DFT (r2SCAN) run on Lu2Ir2O7 [Fd-3m] finished: unit cell volume (Z = 8) = 1020 Å³
r2SCAN+rVV10 run on palladium ruthenium telluride Pd2RuTe6 [Pnnm] finished: cell volume V (18 atoms) = 437.2 Å³
DFT-PBEsol run on Ga4BN2P3 [R3m] finished: volume of the conventional unit cell (hexagonal axes) = 459.8 Å³, number of formula units Z = 3
revTPSS run on Zn2MoO4(TeO3) [P21] finished: unit cell volume = 316.6 Å³, number of formula units Z = 2
DFT (r2SCAN) run on NaAg2PO4 [I-42m] finished: cell volume V (16 atoms) = 223.0 Å³, volume per atom = 13.94 Å³
DFT (r2SCAN) run on rock-salt SrTe [Fm-3m] finished: volume of the unit cell = 302.4 Å³, number of formula units Z = 4
DFT (r2SCAN) run on magnesium vanadium oxide MgVO3 [Cm] finished: unit cell volume = 211.6 Å³, number of formula units Z = 4
DFT-PBE run on NaCrSe2 [R-3m] finished: cell volume (hexagonal axes) = 252.6 Å³, number of formula units Z = 3, volume per atom = 21.05 Å³
DFT-PBE run on MnFePtNi9 intermetallic [P4mm] finished: unit cell volume (12 atoms) = 139.1 Å³
hybrid DFT (HSE06) run on Cs2VI5Br [I4mm] finished: unit-cell volume = 785.3 Å³, number of formula units Z = 2
PET-OMat-S (machine-learned potential) run on ordered Ta0.5Nb0.5Co2 [P-3m1] finished: volume of the conventional unit cell (12 atoms) = 151.8 Å³
DFT-PBEsol run on sodium silver scandium telluride NaAgSc2Te4 [P4/mmm] finished: unit cell volume = 203.6 Å³, number of formula units Z = 1
r2SCANh run on FeSi-type RuSi finished: volume of the conventional unit cell = 103.0 Å³, number of atoms in the cell = 8
r2SCAN+rVV10 run on GeTeSe [Cc] finished: unit cell volume (12 atoms) = 368.0 Å³, volume per atom = 30.67 Å³
r2SCAN+U run on Co4F11 [P1] finished: unit-cell volume = 196.1 Å³, number of formula units Z = 1
r2SCAN+rVV10 run on Hf4Fe3Zn intermetallic [P4/mmm] finished: unit cell volume = 125.4 Å³, number of atoms in the cell = 8
WC run on NiAu2Zn intermetallic [Fm-3m] finished: unit cell volume (16 atoms) = 233.4 Å³, volume per atom = 14.59 Å³
PET-OMAD-S (machine-learned potential) run on InBi intermetallic [P6_3/mmc] (remark: doubtful: it relaxed to a cell whose proportions differ from the given one's by over 8%) finished: volume of the conventional unit cell = 120.9 Å³, number of formula units Z = 2
DFT-PBEsol run on RuIrGeSi [P4mm] finished: unit cell volume = 53.54 Å³, number of atoms in the cell = 4
PET-OMAD-S (machine-learned potential) run on SnSi2 [Imma] finished: unit cell volume = 288.5 Å³, number of atoms in the cell = 12, volume per atom = 24.04 Å³
DFT (r2SCAN) run on manganese rhodium arsenide MnRhAs [P-62m] finished: conventional cell volume = 135.1 Å³, number of atoms in the cell = 9, volume per atom = 15.01 Å³
hybrid DFT (HSE06) run on α-Si3N4 finished: cell volume = 291.8 Å³, number of formula units Z = 4
MS-B86bl run on zirconium arsenide Zr2As [I4/mmm] finished: cell volume V (Z = 4) = 235.8 Å³
r2SCAN+rVV10 run on LiInP2Se6 [C2] finished: unit cell volume = 486.2 Å³, number of atoms in the cell = 20